hexagonal Co3Nb in P63mc, No. 186 was studied in RPBE, where its cell volume equals 305.0 Å³ and its number of atoms in the cell equals 24. Within r2SCAN, tetragonal Pt5RhY8 in I-4, No. 82 is found to have a cell volume (Z = 2) of 656.9 Å³. Within PBE, orthorhombic FeO6Ta2 in Fddd, No. 70 is found to have a cell volume of 933.8 Å³ and a number of atoms in the cell of 72. orthorhombic CaMn2N2 in Immm, No. 71 was studied in r2SCAN, where its cell volume (Z = 2) equals 132.5 Å³. rhombohedral Al4Ni in R-3m, No. 166 was studied in PET-OMat-S (machine-learned potential), where its cell volume (hexagonal axes) equals 222.0 Å³ and its number of formula units Z equals 3. orthorhombic Cu3IrZn4 in Pmma, No. 51 was studied in r2SCAN, where its cell volume (Z = 2) equals 205.3 Å³. Within PBEsol, tetragonal Fe2Ni9Pb in P4/mmm, No. 123 is found to have a cell volume (Z = 1) of 137.8 Å³. Ba3CaHf2O8 in P-3m1 was studied in r2SCAN, where its cell volume equals 250.4 Å³ and its number of formula units Z equals 1. Within r2SCAN, tetragonal BaMn2NdO5 in P4/mmm, No. 123 is found to have a cell volume (9 atoms) of 121.2 Å³. Within HSE06, trigonal CCu2NV4 in P-3m1, No. 164 is found to have a cell volume (Z = 1) of 89.32 Å³ and a volume per atom of 11.16 Å³. Within vdW-DF-cx, hexagonal NbS4W in P-6m2, No. 187 is found to have a cell volume (Z = 1) of 109.6 Å³. Within MACE-MPA-0 (machine-learned potential), B2 BiIn is found to have a cell volume of 58.83 Å³, a number of formula units Z of 1 and a volume per atom of 29.42 Å³. tetragonal Te2Ti3 in I4/mmm, No. 139 was studied in r2SCAN+D4, where its cell volume equals 223.2 Å³ and its number of atoms in the cell equals 10. Within r2SCAN, tetragonal NiPd2Ta in I4/mmm, No. 139 is found to have a cell volume of 113.6 Å³ and a number of formula units Z of 2. Within PET-OMAD-S (machine-learned potential), orthorhombic Ge3Si2Sn in Imm2, No. 44 is found to have a cell volume of 280.3 Å³ and a number of atoms in the cell of 12. rhombohedral HgO3Ti in R-3, No. 148 was studied in r2SCAN, where its cell volume (hexagonal axes) equals 371.0 Å³ and its number of atoms in the cell equals 30. Within r2SCAN+rVV10, hexagonal As4K4PbRa2 in P63cm, No. 185 is found to have a cell volume of 2412 Å³ and a number of formula units Z of 6. Within r2SCAN, monoclinic Mg2N3Ta in C2/m, No. 12 is found to have a cell volume (24 atoms) of 249.4 Å³ and a volume per atom of 10.39 Å³. monoclinic AlGa3N2P2 in Cm, No. 8 was studied in LDA, where its cell volume equals 239.8 Å³, its number of formula units Z equals 2 and its volume per atom equals 14.99 Å³. tetragonal P2PbZn in I-42d, No. 122 was studied in PBEsol, where its cell volume equals 375.9 Å³ and its number of formula units Z equals 4. tetragonal Ag16Al7Ga8ScSe32 in I-4, No. 82 was studied in HSEsol, where its cell volume (128 atoms) equals 3107 Å³. Within CAM-B3LYP, cubic CaGaNbOs in F-43m, No. 216 is found to have a cell volume (16 atoms) of 269.9 Å³ and a volume per atom of 16.87 Å³. rhombohedral Li2MnO6W in R-3, No. 148 was studied in r2SCAN, where its cell volume (hexagonal axes) equals 284.1 Å³ and its number of formula units Z equals 3. MgZnSe2 in P3m1 was studied in PBE, where its cell volume equals 202.1 Å³, its number of formula units Z equals 2 and its volume per atom equals 25.27 Å³.